Task: estimate the r²SCAN, on the structure from r²SCANh, of the electrons alone, at long wavelengths result for Na2OsO4 (P-62m).
Answer: refractive index in r2SCAN 2.141 and birefringence in r2SCAN 0.493